Simulation summary

We ran hybrid DFT (HSE06) on tetragonal Cd₂Hg₂ZnS₅ (#119) and found that its unit-cell volume is 489.4 Å³ and its number of formula units Z is 2.

We ran MACE-MPA-0 (machine-learned potential) on rhombohedral Ag₂Si (#166) and found that its unit-cell volume (hexagonal axes) is 319.4 Å³, its number of atoms in the cell is 18 and its volume per atom is 17.75 Å³.

When monoclinic Tl₂CO₃ (thallium carbonate) (#12) is calculated with r²SCAN+rVV10, the cell volume (Z = 4) is 410.6 Å³.

We ran DFT (PBE) on monoclinic CaCd₂ZnO₄ (#6) and found that its volume of the unit cell (Z = 1) is 127.4 Å³.